Computed values

According to r2SCAN meta-GGA, tetragonal Au₂BaGe₂ in I4/mmm has a magnetic moment per formula unit of 0.00 μB. At the HSE06 hybrid DFT level, ScZn3P3 in P63/mmc shows a magnetic moment per formula unit of 0.00 μB. According to DFT-LDA, tetragonal FeIn₅Y in P4/mmm (remark: not the ground state) has a magnetic moment per formula unit of 1.15 μB. At the r2SCAN+U level, orthorhombic IrNi₂O₈Pt in Cmmm (remark: the magnetic order is undecided) shows a magnetic moment per formula unit of 4.00 μB. According to HSE06 hybrid DFT, dolomite-type barium titanium borate has a magnetic moment per formula unit of 0.00 μB. According to r2SCAN meta-GGA, cubic AlBr₆Cs₂Li in Fm3̄m has a magnetic moment per formula unit of 0.00 μB. According to WC, cubic F₆KRb₂Ru in Fm3̄m (remark: another spin order may be lower) has a magnetic moment per formula unit of 1.0 μB. At the r2SCAN+U+rVV10 level, monoclinic Cl₉Cs₃CuPb₂ in C2/m shows a magnetic moment per formula unit of 0.00 μB. At the r2SCAN+U+rVV10 level, trigonal Br₈Mn₂Rb₃Tl in P3̄m1 shows a magnetic moment per formula unit of 0.00 μB. At the DFT (PBEsol) level, monoclinic CoCu₂Sc₃ in P2/m shows a magnetic moment per formula unit of 0.15 μB. At the r2SCAN+rVV10 level, orthorhombic Os₂Pr in Ama2 (remark: 4f moments left out) shows a magnetic moment per formula unit of 0.00 μB. According to r2SCAN+U, MoAsO4 in P21/c has a magnetic moment per formula unit of 0.00 μB.